DFT results

compound, symmetry, method, relative total energy (P21/c phase taken as zero) [meV atom⁻¹]
strontium orthogermanate, "P21/m, no. 11", rigid-ion Morse (force field), 83.14